Calculated properties

CrSbO3 [R-3]; DFT (r2SCAN); volume of the conventional unit cell (hexagonal axes): 462.0 Å³; number of formula units Z: 6
intermetallic CoNiPd2 [P-6m2]; DFT (PBEsol); volume of the conventional unit cell: 102.1 Å³; number of formula units Z: 2; volume per atom: 12.77 Å³
Al2In3GaN6 [Cm]; DFT (PBEsol); volume of the conventional unit cell: 309.9 Å³; number of formula units Z: 2
intermetallic Ru4Ir4Ni [I4/mmm]; MACE-MPA-0 (machine-learned potential); volume of the conventional unit cell (18 atoms): 251.7 Å³
K2ICl [P4/mmm]; DFT (PBEsol); volume of the conventional unit cell: 150.7 Å³; number of formula units Z: 1
TiO2 [C2/m]; DFT (r2SCAN); volume of the conventional unit cell: 856.1 Å³; number of atoms in the cell: 72
Ca4Al6WO16 [I-43m]; optB88-vdW; volume of the conventional unit cell: 828.9 Å³; number of atoms in the cell: 54; volume per atom: 15.35 Å³
B19 IrW; DFT (r2SCAN); volume of the conventional unit cell (4 atoms): 59.48 Å³
potassium silver telluride K5AgTe3 [P-62m]; DFT (PBE); volume of the conventional unit cell: 405.8 Å³; number of atoms in the cell: 9
titanium iron antimonide Ti6FeSb2 [P-62m]; DFT (PBE); volume of the conventional unit cell (Z = 1): 157.9 Å³; volume per atom: 17.54 Å³
BaSbAsP [Cm]; DFT (r2SCAN); volume of the conventional unit cell: 480.1 Å³; number of formula units Z: 4
intermetallic Ni4Ag5Sn3 [P3m1]; PET-OMat-S (machine-learned potential); volume of the conventional unit cell (12 atoms): 196.9 Å³
ordered CuGaTe0.5Se1.5 [C2]; hybrid DFT (HSE06); volume of the conventional unit cell (16 atoms): 375.5 Å³
intermetallic MnIrCu2 [I4/mmm]; DFT (r2SCAN); volume of the conventional unit cell: 102.8 Å³; number of formula units Z: 2; volume per atom: 12.86 Å³
ordered GaTa0.5Nb0.5O4 [I-4m2]; MACE-MPA-0 (machine-learned potential); volume of the conventional unit cell: 273.4 Å³; number of atoms in the cell: 24
strontium sulfate [I41/amd]; DFT (r2SCAN); volume of the conventional unit cell: 337.0 Å³; number of atoms in the cell: 24
gadolinium silver aluminum fluoride GdAg24Al7F48 [P-1]; DFT (r2SCAN); volume of the conventional unit cell (80 atoms): 1061 Å³; volume per atom: 13.26 Å³
potassium copper tungsten sulfide KCu3WS4 [P21]; DFT (r2SCAN); volume of the conventional unit cell: 1262 Å³; number of formula units Z: 6
ZrPtBa3Se4S2 [Cc]; DFT (r2SCAN); volume of the conventional unit cell: 1271 Å³; number of formula units Z: 4
Cs2NbF4 [I4/mmm]; hybrid DFT (HSE06) (remark: doubtful: this method may have relaxed the cell to another structure than the given one); volume of the conventional unit cell: 289.4 Å³; number of atoms in the cell: 14; volume per atom: 20.67 Å³
Mg2NI [I-42d]; DFT (r2SCAN); volume of the conventional unit cell (Z = 4): 343.5 Å³
NeVOF2 [P4mm]; DFT (r2SCAN); volume of the conventional unit cell (Z = 1): 57.25 Å³
In6Se5S [Cm]; PET-OMat-S+D3(BJ) (machine-learned potential); volume of the conventional unit cell (24 atoms): 691.3 Å³
strontium bismuth tantalate [I4/mmm]; PET-OMat-S (machine-learned potential); volume of the conventional unit cell (28 atoms): 388.9 Å³